Computed values

triclinic C12H18MnO14S2 [P-1, no. 2] | r2SCAN+U+rVV10 | 24 component of the elastic stiffness tensor in Voigt notation 2.2 GPa | 25 component of the elastic stiffness tensor in Voigt notation 1.9 GPa | 26 component of the elastic stiffness tensor in Voigt notation 3.9 GPa | 34 component of the elastic stiffness tensor in Voigt notation 13.3 GPa | 35 component of the elastic stiffness tensor in Voigt notation -5.3 GPa | 36 component of the elastic stiffness tensor in Voigt notation 5.7 GPa
orthorhombic ErPdSi [Pmmn, no. 59] | r²SCAN | 11 component of the elastic stiffness tensor in Voigt notation 230 GPa | 12 component of the elastic stiffness tensor in Voigt notation 63.6 GPa | 13 component of the elastic stiffness tensor in Voigt notation 112 GPa | 22 component of the elastic stiffness tensor in Voigt notation 188 GPa | 23 component of the elastic stiffness tensor in Voigt notation 79.9 GPa | 33 component of the elastic stiffness tensor in Voigt notation 210 GPa
monoclinic C13H12N4O [P2_1, no. 4] | r2SCAN+rVV10 | 44 component of the elastic stiffness tensor in Voigt notation 6.0 GPa | 55 component of the elastic stiffness tensor in Voigt notation 3.7 GPa | 66 component of the elastic stiffness tensor in Voigt notation 6.8 GPa | 15 component of the elastic stiffness tensor in Voigt notation -0.4 GPa | 25 component of the elastic stiffness tensor in Voigt notation 2.2 GPa | 35 component of the elastic stiffness tensor in Voigt notation -0.4 GPa
monoclinic Ba4LaPd3O12 [C2/m, no. 12] | r²SCAN | 44 component of the elastic stiffness tensor in Voigt notation 27.7 GPa | 55 component of the elastic stiffness tensor in Voigt notation 37.7 GPa | 66 component of the elastic stiffness tensor in Voigt notation 34.5 GPa | 15 component of the elastic stiffness tensor in Voigt notation 18.6 GPa | 25 component of the elastic stiffness tensor in Voigt notation 0.8 GPa | 35 component of the elastic stiffness tensor in Voigt notation -4.2 GPa